Calculated properties

r²SCAN+U predicts that SrCu₂O₂ [I4₁/amd, no. 141] has a ρ of 5.64 g/cm3 and an energy above the lowest-energy combination of other phases of -11 meV/atom. Experimentally, it has a density of 5.54 g/cm³ (single crystal, X-ray density, X-ray diffraction).

r²SCAN gives Y₂MgCo₉ [R3m, no. 160] a ρ of 7.19 g/cm3.

r²SCAN predicts that HeTi₈O₁₆ [Cm, no. 8] has a ρ of 3.82 g/cm3 and an energy of cohesion of 6.42 eV per atom.

r²SCAN gives amorphous Cu₉₀Hf₁₀ (remark: a learned potential made the glass; some cells are partly ordered) a mass density of 9.81 g/cm3.

r²SCAN+rVV10 predicts that amorphous (Al₂O₃)₀.₃₁₂(SiO₂)₀.₃₄₇(GeO₂)₀.₂₆₄(La₂O₃)₀.₀₇₆ (remark: a learned potential made the glass) has a mass density of 3.606 g/cm3, a modulus of elasticity in tension of 92.810 GPa, a ⟨CN_cation⟩ of 4.716, a mean bond length of 1.899 angstrom and a ΔE_f of -2.901 eV per atom.

r²SCAN+rVV10 gives amorphous (HfO₂)₀.₇₁(La₂O₃)₀.₁₆₁(Ta₂O₅)₀.₁₂₉ (remark: a learned potential made the glass) a mass density of 8.370 g/cm3, a modulus of elasticity in tension of 120.529 GPa, a ⟨CN_cation⟩ of 6.578, a mean bond length of 2.206 angstrom and a ΔE_f of -3.613 eV per atom.

r²SCAN gives Y2PtIn3 [Pmm2] a ρ of 8.28 g/cm3.

r²SCAN gives Sc₂ZrGa₃ [Cmmm, no. 65] a ρ of 5.77 g/cm3.

GGA-PBEsol predicts that Ta₂Mn₄FeIr [Pm, no. 6] (remark: not the ground state) has a ρ of 13.31 g/cm3, a nearest-neighbor distance averaged over all atoms of 2.347 angstrom, a cell parameter a of 4.689 angstrom, a cell parameter along the b axis of 4.675 angstrom, a c lattice constant of 4.723 angstrom and a β (conventional cell) of 91.22 degrees.

r²SCAN gives SrYGaS4 [P21/m] a ρ of 3.74 g/cm3.

r²SCAN predicts that NiVO2 [P21/m] has a ρ of 5.42 g/cm3, an energy above the lowest-energy combination of other phases of 167 meV/atom, an energy of cohesion of 5.57 eV per atom and an electronic DOS g(E_F) of 0.22 per eV per atom.

r²SCAN gives amorphous Fe62B29C9 (remark: a learned potential made the glass) a mass density of 6.98 g/cm3.

r²SCAN+rVV10 predicts that amorphous As29In17Se54 (remark: a learned potential made the glass) has a mass density of 4.94 g/cm3.

r²SCAN+rVV10 gives laitakarite (Bi₄Se₃) [R3̄m, no. 166] a ρ of 8.30 g/cm3, an energy above the lowest-energy combination of other phases of 5 meV/atom, an energy of cohesion of 2.92 eV per atom and an electronic DOS g(E_F) of 0.04 per eV per atom.

HSE06 gives Zn4SnTe4Se [Cm] a ρ of 5.338 g/cm3, a nearest-neighbor distance averaged over all atoms of 2.619 angstrom, a cell parameter a of 22.74 angstrom, a cell parameter along the b axis of 4.281 angstrom, a c lattice constant of 6.293 angstrom and a β (conventional cell) of 100.0 degrees.

r²SCAN+rVV10 gives FeGeS₂ [Pnma, no. 62] a ρ of 4.02 g/cm3 and an energy of cohesion of 4.13 eV per atom.

r²SCAN+rVV10 predicts that Na2NbSe2 [R3m] has a ρ of 4.22 g/cm3, an energy above the lowest-energy combination of other phases of 220 meV/atom, an energy of cohesion of 3.81 eV per atom and an electronic DOS g(E_F) of 0.13 per eV per atom.

r²SCAN predicts that pyrite-type MgTe2 [Pa-3] has a ρ of 5.23 g/cm3, an energy above the lowest-energy combination of other phases of -6 meV/atom and an energy of cohesion of 2.79 eV per atom.

a learned potential predicts that amorphous Si₀.₇₄Y₀.₁₈Al₀.₀₈O₁.₆₅N₀.₁₄ has a mass density of 2.848 g/cm3, a number density (ρ_N) of 71.171 atoms/nm³ and a ⟨CN_cation⟩ of 4.417.

r²SCAN predicts that MnPtO₄ [I4₁md, no. 109] has a ρ of 8.66 g/cm3, an energy above the lowest-energy combination of other phases of 20 meV/atom and an energy of cohesion of 4.68 eV per atom.

r²SCAN+rVV10 predicts that amorphous (SiO₂)₀.₆₉₃(B₂O₃)₀.₁₁₇(ZrO₂)₀.₁₉ (remark: a learned potential made the glass) has a mass density of 2.64 g/cm3.

r²SCAN gives HfFe₂Ni₃ [Imm2, no. 44] a ρ of 10.18 g/cm3, a nearest-neighbor distance averaged over all atoms of 2.460 angstrom, a cell parameter a of 4.679 angstrom, a cell parameter along the b axis of 4.852 angstrom, a c lattice constant of 6.699 angstrom and a mean bond length at the Fe site for 6-fold coordination of 2.364 angstrom.

r²SCAN gives ZnSn3O6 [Ia-3] a ρ of 6.56 g/cm3, an energy above the lowest-energy combination of other phases of 292 meV/atom, an energy of cohesion of 4.27 eV per atom and an electronic DOS g(E_F) of 0.21 per eV per atom.

r²SCAN predicts that Gd3FeO6 [Cmc21] has a ρ of 7.46 g/cm3, an energy above the lowest-energy combination of other phases of 0 meV/atom and an energy of cohesion of 6.62 eV per atom.